{"formula": "BaTaO3", "sg": "No. 221", "xc": "DFT (r2SCAN)", "volume of the conventional unit cell [Å³]": 69.15, "number of formula units Z": 1}
{"formula": "Si7N9", "sg": "P21/m", "xc": "DFT (r2SCAN)", "volume of the conventional unit cell (64 atoms) [Å³]": 729.6}
{"formula": "SrMg2ZnGa", "sg": "No. 107", "xc": "DFT (PBEsol)", "volume of the conventional unit cell [Å³]": 235.3, "number of atoms in the cell": 10}
{"formula": "VP4O12", "sg": "No. 60", "xc": "r²SCAN+U", "volume of the conventional unit cell [Å³]": 931.6, "number of formula units Z": 4, "volume per atom [Å³]": 13.70}
{"formula": "MgZn2Se3", "sg": "No. 115", "xc": "r²SCAN+D3(BJ)", "volume of the conventional unit cell [Å³]": 281.7, "number of atoms in the cell": 12, "volume per atom [Å³]": 23.48}
{"formula": "K2Mg(CO3)2", "sg": "R-3m", "xc": "MS2", "volume of the conventional unit cell (hexagonal axes, Z = 3) [Å³]": 397.3}
{"formula": "MgTi2C", "sg": "No. 160", "xc": "rev-vdW-DF2", "volume of the conventional unit cell (hexagonal axes) [Å³]": 183.9, "number of formula units Z": 3}
{"formula": "YInTe2", "sg": "No. 166", "xc": "r²SCAN+rVV10", "volume of the conventional unit cell (hexagonal axes, 12 atoms) [Å³]": 399.0, "volume per atom [Å³]": 33.25}